EAM (force field) gives monoclinic Ti2Ta5W in C2 a unit cell volume (Z = 2) of 281.5 Å³.
PBE predicts that TiMoFe2 in P4/mmm has a unit cell volume of 53.21 Å³ and a number of atoms in the cell of 4.
PET-OMAD-S (machine-learned potential) gives rhombohedral Zr2Ti2CN3 in R3m a unit cell volume (hexagonal axes) of 257.7 Å³ and a number of formula units Z of 3.
PBE predicts that cubic Ge2Si in Fm-3m has a unit cell volume (Z = 4) of 240.5 Å³ and a volume per atom of 20.04 Å³.
revPBE+D3 predicts that hexagonal Zn2Mo3O8 in P6_3mc has a unit cell volume (Z = 2) of 287.3 Å³.
PBEsol gives monoclinic Ni4SiGe3 in Pm a unit cell volume of 102.4 Å³ and a number of formula units Z of 1.
SevenNet-0 (machine-learned potential) gives orthorhombic FeSb2 in Pnnm a unit cell volume of 122.6 Å³ and a number of formula units Z of 2.
r2SCAN+D3 predicts that EuF3 in Pnma has a unit cell volume (16 atoms) of 201.9 Å³ and a volume per atom of 12.62 Å³.